monoclinic Cs4O8Th3 in C2/m
functional: DFT (r2SCAN)
total spin moment: 0.00 μB per formula unit

rhombohedral Ni3O6Te in R3
functional: DFT (r2SCAN)
remark: in its own antiferromagnetic order
total spin moment: 0.00 μB per formula unit

rhombohedral AlEu2O6Ta in R-3
functional: DFT (r2SCAN)
total spin moment: 14.0 μB per formula unit

KGdCo2O6 in P4/mmm
functional: DFT-PBEsol
remark: another spin order may be lower
total spin moment: 11.13 μB per formula unit

HfTi2B4 in P-4m2
functional: DFT (r2SCAN)
total spin moment: 0.00 μB per formula unit

trigonal In3S6Sc in P-31c
functional: DFT (r2SCAN)
total spin moment: 0.00 μB per formula unit

Li2InNiF8 in Cmmm
functional: DFT-PBEsol
remark: another spin order may be lower
total spin moment: 1.00 μB per formula unit

Rb2ZrF6 in P-3m1
functional: r2SCAN0
total spin moment: 0.00 μB per formula unit

tetragonal Br4Cs2Pd in P4/mmm
functional: r2SCAN+rVV10
total spin moment: 0.00 μB per formula unit

trigonal Ge3Si in P3m1
functional: hybrid DFT (HSE06)
total spin moment: 0.00 μB per formula unit

cubic Au2CdMn in Fm-3m
functional: DFT-PBEsol
remark: another spin order may be lower
total spin moment: 4.11 μB per formula unit

tetragonal Fe2MnTi3 in P4/mmm
functional: AM05
remark: doubtful
total spin moment: 0.37 μB per formula unit

hexagonal Co3Ni3V in P63/m
functional: DFT-PBEsol
remark: another spin order may be lower
total spin moment: 4.76 μB per formula unit

monoclinic In2Se5Ti in C2/m
functional: DFT (r2SCAN)
total spin moment: 0.00 μB per formula unit

rhombohedral CrF6Ni in R-3
functional: r2SCAN+U
total spin moment: 0.00 μB per formula unit

monoclinic Al4BeS7 in C2
functional: DFT (r2SCAN)
total spin moment: 0.00 μB per formula unit